Computed values

Formula  Symmetry  Functional  Result
CdMgS2  R3m  DFT (PBE)  unit cell volume (hexagonal axes) 294.9 Å³; number of formula units Z 3; volume per atom 24.57 Å³
Ir4NiW5  P4/mmm  r2SCAN meta-GGA  unit cell volume (10 atoms) 145.5 Å³